Calculated properties

Calculations on YTc4Si2 in Cmmm (spin-orbit: if heavy) with isotropic Eliashberg theory in r²SCAN yield a r2SCAN-based isotropic Migdal–Eliashberg critical temperature corrected for spin-orbit interaction where applicable of 7.5 K.
Calculations on TiSiC$_{2}$ in P3m1 (under 9 GPa) with PBEsol+DMFT yield a maximum dynamically screened moment of a d shell in the paramagnetic state of 0.000 Bohr magnetons and a largest instantaneous d-electron local moment of 1.465 Bohr magnetons.
Calculations on SrAlO(BO$_{3}$) in Pccn with DFT (r2SCAN) yield an average on-site IFC (Sr) of 109 N/m, an average on-site IFC (Al) of 453 N/m, an average on-site IFC (B) of 647 N/m and an average on-site IFC (O) of 328 N/m.
With PBEsol+DMFT, we obtain for Zn$_{3}$CoN (zinc cobalt nitride) in P4/mmm a maximum dynamically screened moment of a d shell in the paramagnetic state of 0.356 Bohr magnetons, a largest instantaneous d-electron local moment of 1.438 Bohr magnetons and a quasiparticle mass renormalization of 1.535.